Calculated properties

When Ni4Pt4Ga [I4/mmm] is calculated with r²SCAN, the total spin moment per formula unit is 3.66 μB. We ran vdW-DF-cx on Ga₃InSeS₃ [P3m1] and found that its total spin moment per formula unit is 0.00 μB. We ran r2SCAN+rVV10 on ScBi₂LaO₆ [Pc] and found that its total spin moment per formula unit is 0.00 μB. When Ta₃AuO₈ [Ibam] is calculated with r²SCAN, the total spin moment per formula unit is 0.00 μB. When Ga₄SiS₄ [I4̄] is calculated with r2SCAN+rVV10, the total spin moment per formula unit is 0.00 μB. We ran r²SCAN on AlCuBaSi₂S₇ [P3₁] and found that its total spin moment per formula unit is 0.00 μB. When Co₃Hf₃Ge₂Si [P6̄] is calculated with GGA-PBEsol, the total spin moment per formula unit is 0.28 μB. We ran r2SCAN+rVV10 on VTiSrTl₅S₈ [P2₁2₁2] and found that its total spin moment per formula unit is 0.00 μB. We ran r²SCAN on Ni₃Pd₂Fe₂ [C2/m] and found that its total spin moment per formula unit is 8.94 μB. When Al₂₀Ti₂La [Fd3̄m] is calculated with PBE0, the total spin moment per formula unit is 0.00 μB. We ran r²SCAN on Cu2MoO3 [P21/m] and found that its total spin moment per formula unit is 0.00 μB. When Zn₂Si₂BN₅ [C2] is calculated with r²SCAN, the total spin moment per formula unit is 0.00 μB.